Calculated properties

Q: What does r²SCAN give for RbNF6 in No. 148?
A: The conventional cell volume (hexagonal axes) is 324.0 Å³ and the number of formula units Z is 3.

Q: What does r²SCAN give for La8Ge5Te in No. 82?
A: The unit-cell volume is 840.3 Å³ and the number of formula units Z is 2.